Simulation summary

DFT-r2SCAN gives SrLaAu2 (P4/mmm, no. 123) a field gradient Vzz (Sr) of -1.56 ×10²¹ V/m², a field gradient's asymmetry (Sr) of 0.00, a quadrupole coupling size (Sr) of 11.5 MHz, a highest NQR line (Sr) of 1.92 MHz and a field gradient's asymmetry (La) of 0.00. DFT-r2SCAN predicts that NbNi6Sb (Pmm2) has a field gradient Vzz (Nb) of 3.75 ×10²¹ V/m², a field gradient's asymmetry (Nb) of 0.50, a quadrupole coupling size (Nb) of 29.0 MHz, a highest NQR line (Nb) of 4.74 MHz, a field gradient Vzz (Sb) of 1.50 ×10²¹ V/m² and a field gradient's asymmetry (Sb) of 0.34. DFT-r2SCAN gives Ti2AgAl3 (R-3m, no. 166) a field gradient Vzz (Ti) of -0.67 ×10²¹ V/m², a field gradient's asymmetry (Ti) of 0.00, a quadrupole coupling size (Ti) of 4.00 MHz, a highest NQR line (Ti) of 0.858 MHz, a field gradient Vzz (Ag) of 2.13 ×10²¹ V/m² and a field gradient's asymmetry (Ag) of 0.00. r²SCAN+rVV10 predicts that Mg(XeF2)2(AsF6)2 (Pbam, no. 55) has a field gradient Vzz (Mg) of -1.29 ×10²¹ V/m², a field gradient's asymmetry (Mg) of 0.31, a quadrupole coupling size (Mg) of 6.23 MHz, a highest NQR line (Mg) of 1.83 MHz, a field gradient Vzz (As) of -4.91 ×10²¹ V/m² and a field gradient's asymmetry (As) of 0.38.